PtRuGeSi [Pmc2$_{1}$] by MACE-MPA-0 (machine-learned potential) -> unit-cell volume (8 atoms) 121.9 Å³
LaLuO$_{3}$ (lanthanum lutetium oxide) [Pnma] by HSE -> unit-cell volume (Z = 4) 293.4 Å³
Co$_{16}$Cr$_{6}$Ge$_{7}$ [Fm$\bar{3}$m] by GGA-PBE -> unit-cell volume 1442 Å³, number of formula units Z 4
NaYP4O12 [P21/c] by r²SCAN -> unit-cell volume (72 atoms) 906.5 Å³
NbTaTe$_{6}$ [Amm2] by r2SCAN+rVV10 -> unit-cell volume 429.6 Å³, number of formula units Z 2, volume per atom 26.85 Å³
TiGe2 [Immm] by GGA-PBE -> unit-cell volume (6 atoms) 98.10 Å³
AgW$_{3}$ [Pm$\bar{3}$m] by GGA-PBEsol -> unit-cell volume (4 atoms) 62.52 Å³
LuZn [Pm-3m] by DFT-LDA -> unit-cell volume (2 atoms) 38.60 Å³